Computed values

compound & case & method & remark & result \\
\hline
In in place of Al or Ga at the interface of Al0.5Ga0.5As on GaAs(001) & 1.56×10¹⁴ per cm² & DFT-HSE06 & - & relative energy (Ga site in bulk-like GaAs vs. main interface site) 0.04 eV; ΔE (substituting for Ga in GaAs atomic layer 2, relative to the main interface site) 0.03 eV; energy of the Ga-site substitutional defect in the first atomic layer on the Al0.5Ga0.5As side, relative to the primary interface site 0.00 eV; relative energy (Ga site in bulk-like Al0.5Ga0.5As vs. main interface site) -0.02 eV \\
Al- or In-site Si at the In0.5Al0.5As-on-InP(001) interface & 1.43×10¹⁴ atoms/cm² & DFT-r2SCAN & - & relative energy (In site in bulk-like InP vs. main interface site) 0.06 eV; energy change on moving the impurity from the main interface site to the In site in the 7th atomic layer of InP 0.05 eV; ΔE vs. main interface site (In site, 3rd atomic layer of InP) 0.00 eV; energy of the In-site substitutional defect in the first atomic layer on the InP side, relative to the primary interface site 0.10 eV; relative energy (Al site in bulk-like In0.5Al0.5As vs. main interface site) 0.34 eV; relative energy (In site in bulk-like In0.5Al0.5As vs. main interface site) 0.27 eV \\
Sb in place of As at the interface of Al0.5Ga0.5As on GaAs(001) & 1.56×10¹⁴ per cm² & DFT-HSE06 & - & relative energy (As site in bulk-like GaAs vs. main interface site) 0.00 eV; ΔE vs. main interface site (As site, 3rd atomic layer of GaAs) 0.00 eV; energy of the As-site substitutional defect in the first atomic layer on the GaAs side, relative to the primary interface site 0.07 eV; relative energy (As site in bulk-like Al0.5Ga0.5As vs. main interface site) 0.13 eV \\
Cu in an interfacial interstitial site of the Si0.5Ge0.5/Si(111) heterostructure & 1.95×10¹⁴ atoms/cm² & DFT-HSE06 & another sort of site lies lower; the alloy is an ordered stand-in & relative energy of an interstitial in bulk silicon (main interface site as zero) 0.00 eV; energy of the interstitial configuration at the interface, measured from the primary interface site 0.00 eV; interstitial energy in the Si0.5Ge0.5 interior with respect to the main interface site 0.20 eV \\